formula, source, unit-cell volume [Å³]
"Rb2SnBr6 (K2PtCl6 type, Fm-3m, Z = 4)", measured, 1184